Simulation summary

* rhombohedral Cr₂RuN in #160: r²SCAN (remark: metallic, and in good metals electrons carry most of the heat) K/μ 1.53, longitudinal speed of sound 6.92 km/s, v_t 4.09 km/s, average speed of sound 4.54 km/s, T_D 609 K, glass limit of κ_lat 1.7 W/(m·K)
* orthorhombic Nb₂IrZn in #47: r²SCAN (remark: metallic, and in good metals electrons carry most of the heat) K/μ 2.40, longitudinal speed of sound 5.28 km/s, v_t 2.73 km/s, average speed of sound 3.06 km/s, T_D 363 K, glass limit of κ_lat 0.95 W/(m·K)
* orthorhombic Zr₄AgAuN₂ in #38: r²SCAN (remark: metallic, and in good metals electrons carry most of the heat) K/μ 2.13, longitudinal speed of sound 5.45 km/s, v_t 2.93 km/s, average speed of sound 3.27 km/s, T_D 386 K, glass limit of κ_lat 0.99 W/(m·K)
* tetragonal NiIr₃ in #139: r²SCAN (remark: metallic, and in good metals electrons carry most of the heat) K/μ 1.88, longitudinal speed of sound 5.35 km/s, v_t 2.98 km/s, average speed of sound 3.32 km/s, T_D 416 K, glass limit of κ_lat 1.1 W/(m·K)